| formula | space group | functional | result |
|---|---|---|---|
| orthorhombic Ba₃Sn₁₁ | Immm, orthorhombic | r2SCAN | E_form -0.33 eV atom⁻¹ |
| monoclinic Cs₂UO₂Se₂ | C2/m, monoclinic | r2SCAN+rVV10 | valence-band hole effective mass at an angle of 19° to a 2.2 mₑ; m*h,b 4.4 mₑ; mh* (19° from c*) 5.3 mₑ |